| Formula | Method | Interface energy per unit area [J/m^2] |
|---|---|---|
| TiIr deposited on AlGaN2(10-10) | r²SCAN | 0.46 |